DFT results

Task: estimate the SevenNet-0+D3(BJ) (machine-learned potential) result for orthorhombic Ba2In2O5 (-1% [010] uniaxial strain).
Answer: E_strain 0.478 meV atom⁻¹ and stress along the uniaxial loading direction (positive for tension) -0.877 GPa

Task: estimate the r²SCAN result for AcGeIrO6 (P-31c).
Answer: abs(m_spin) on Ir (SOC) 0.80 μB